r2SCAN meta-GGA gives YPtCuAl<sub>2</sub> (I4mm) a bare conduction-electron plasma energy E<sub>p</sub> of 5.70 eV, a lowest bare plasma energy over all polarisations of 4.73 eV, an energy of the lowest plasmon mode of 14.79 eV, a −ε<sub>1</sub>/ε<sub>2</sub> at 633 nm of 0.86, a solar energy absorption of an opaque layer of 31 % and a T<sub>lum</sub> (film thickness 10 nm) of 37 %. r2SCAN meta-GGA gives HfTi<sub>7</sub> (Im-3m) a cell volume per atom of 18.3 Å³/atom. DD-RSH-CAM predicts that Vac<sub>N</sub> in MgZrN<sub>2</sub> (I4<sub>1</sub>/amd) (remark: further charges may be stable) has a (3+/2+) charge transition level above the VBM of 0.86 eV, a (3+/2+) charge transition level below the CBM of 0.88 eV, a (2+/+) charge transition level above the VBM of 1.54 eV, a (2+/+) charge transition level below the CBM of 0.21 eV, a (+/0) charge transition level above the VBM of 1.75 eV and a donor ionization energy (+/0) of 0.00 eV. r2SCAN meta-GGA predicts that Na2S2O7 (P-1) has an elastic modulus c<sub>11</sub> of 76.1 GPa, an elastic modulus c<sub>12</sub> of 20.3 GPa, an elastic modulus c<sub>13</sub> of 12.6 GPa, an elastic modulus c<sub>22</sub> of 65.9 GPa, an elastic modulus c<sub>23</sub> of 17.0 GPa and an elastic modulus c<sub>33</sub> of 59.1 GPa. G0W0 from r²SCAN+U gives Li<sub>3</sub>CrO<sub>4</sub> (Pmn2<sub>1</sub>) (start: r²SCAN+U) a QP energy gap E<sub>g</sub> (G0W0, r2SCAN+U starting point) of 2.66 eV, a minimum direct quasiparticle gap within a single spin channel (G_0W_0, r²SCAN+U starting point) of 2.78 eV, a conduction-band-edge exchange splitting Δ<sub>ex</sub> (G₀W₀/r²SCAN+U) of 0.75 eV and a quasiparticle spin splitting of the VB edge in r²SCAN+U-based G_0W_0 of 2.74 eV. HSE06 hybrid DFT predicts that BaCuBr<sub>4</sub> (I-4m2) has a computed energy gap of 2.13 eV. r²SCAN+U predicts that NiPd<sub>2</sub>O<sub>2</sub>(SeO<sub>4</sub>) (C2/c) has a shear modulus μ of 69.4 GPa, a Young's modulus (Y) of 179 GPa, a Poisson ratio of 0.29, a ρ<sub>calc</sub> of 6.53 g/cc, a modulus of hydrostatic compression of 142 GPa and a universal anisotropic index of 0.98. r2SCAN meta-GGA gives NbPdAl2 (P4/mmm) an interband ε<sub>2</sub> at 0.5 eV of 37, an interband ε<sub>2</sub> at 0.75 eV of 35, an interband ε<sub>2</sub> at 1 eV of 34, an interband ε<sub>2</sub> at 1.25 eV of 31, an interband ε<sub>2</sub> at 1.5 eV of 26 and an interband ε<sub>2</sub> at 2 eV of 22. DFT (PBEsol) gives hexagonal WSi<sub>2</sub> (under biaxial strain of +1% in the (10-10) plane) a min. optical phonon freq. at Γ (imag. as negative) of 150.4 cm⁻¹. r²SCAN+rVV10 gives LaY<sub>3</sub>Se<sub>4</sub> (P6<sub>3</sub>/mmc) a T<sub>lum</sub> (film thickness 10 nm) of 75 %, a width of the energy range where the principal components of Re ε differ in sign of 0.00 eV and an average interband ε₂ between 800 and 2500 nm of 23. HISS gives Cu<sub>3</sub>Sn (P6<sub>3</sub>/mmc) a min. optical phonon freq. at Γ (imag. as negative) of 90.38 cm⁻¹. r²SCAN+rVV10 gives La<sub>3</sub>As<sub>2</sub>S (Immm) a centroid of the occupied As 4p PDOS (E<sub>F</sub> = 0) of -2.48 eV, a per-atom electron population of the occupied S(3p) states of 4.6 and a centroid of the occupied S 3p PDOS (E<sub>F</sub> = 0) of -4.30 eV.